Computed values

| Formula | Symmetry | Method | Result |
|---|---|---|---|
| In$_{2}$GaAl$_{2}$Sb$_{5}$ | #119 | r2SCAN+D3(BJ) | unit-cell volume (20 atoms) 620.9 Å³ |
| NaLi(NO$_{3}$)$_{2}$ | #15 | r2SCAN | unit-cell volume (40 atoms) 447.6 Å³; volume per atom 11.19 Å³ |
| CaMn$_{2}$Ge$_{2}$ | #139 | PBE | unit-cell volume 181.5 Å³; number of atoms in the cell 10; volume per atom 18.15 Å³ |
| CaGe2O3 | Pnma | r2SCAN | unit-cell volume 362.6 Å³; number of atoms in the cell 24; volume per atom 15.11 Å³ |
| CaAsP | #6 | vdW-DF2 | unit-cell volume (Z = 2) 143.0 Å³; volume per atom 23.84 Å³ |
| CoPdPt$_{2}$Se$_{6}$ | #148 | PET-OMat-S (machine-learned potential) | unit-cell volume (hexagonal axes) 626.5 Å³; number of atoms in the cell 30; volume per atom 20.88 Å³ |
| Fe$_{2}$CoNi$_{3}$ | #5 | PET-OMat-S (machine-learned potential) | unit-cell volume 133.2 Å³; number of formula units Z 2 |
| BiTaO$_{4}$ | #88 | GAM | unit-cell volume (Z = 4) 339.9 Å³; volume per atom 14.16 Å³ |